First-principles data

According to r²SCAN+U, bismuth chromite [R$\bar{3}$, No. 148] has a unit cell volume (hexagonal axes) of 461.7 Å³ and a number of atoms in the cell of 30.
At the r2SCAN level, Zn$_4$Rh$_5$Hf [P4/mmm, No. 123] shows a unit cell volume (10 atoms) of 141.1 Å³.
According to PBEsol, A15 Nb$_3$Si [Pm$\bar{3}$n, No. 223] has a unit cell volume (8 atoms) of 129.6 Å³.
According to r2SCAN, TaAl$_2$O$_5$ [P2$_1$/c, No. 14] has a unit cell volume of 316.5 Å³ and a number of atoms in the cell of 32.
According to r2SCAN, MnIrB2 [Amm2] has a unit cell volume (8 atoms) of 76.48 Å³.
At the MACE-MPA-0 (machine-learned potential) level, ZnSbP [I2$_1$2$_1$2$_1$, No. 24] shows a unit cell volume (12 atoms) of 283.1 Å³.
According to HSE06+D3, BiInF8 [C2/m] has a unit cell volume (40 atoms) of 719.6 Å³.
At the r2SCAN level, AlCuBPN$_4$ [I$\bar{4}$, No. 82] shows a unit cell volume (Z = 2) of 137.3 Å³.
At the r2SCAN level, V$_2$TiSi$_2$C$_5$ [P3m1, No. 156] shows a unit cell volume of 112.8 Å³ and a number of formula units Z of 1.
According to rVV10, W18O49 [P2/m] has a unit cell volume of 916.6 Å³, a number of formula units Z of 1 and a volume per atom of 13.68 Å³.
According to PBEsol, ordered Hf$_{0.75}$Zr$_{0.25}$TiGe [Amm2, No. 38] has a unit cell volume (24 atoms) of 414.6 Å³.
According to r2SCAN, B$_3$Al$_5$As$_3$Sb$_5$ [R3m, No. 160] has a unit cell volume (hexagonal axes) of 1101 Å³ and a number of atoms in the cell of 48.